Computed values

r2SCAN+rVV10 gives monoclinic Se2 W1 (C2/m) a net magnetic moment per formula unit of 0.00 μB.